Calculated properties

When half-Heusler lanthanum platinum bismuthide is calculated with PET-OMat-S (machine-learned potential), the cell volume (Z = 4) is 338.5 Å³ and the volume per atom is 28.21 Å³. We ran DFT-PBEsol on AgAuSnO2 in C2/c, No. 15 and found that its volume of the conventional unit cell (20 atoms) is 325.1 Å³ and its volume per atom is 16.25 Å³. When CoNiIn2 in P4/mmm, No. 123 is calculated with RPBE, the conventional cell volume (Z = 1) is 64.19 Å³. We ran GFN1-xTB (tight binding) on CuAgBr2 in P-4m2, No. 115 and found that its unit-cell volume is 111.1 Å³ and its number of formula units Z is 1.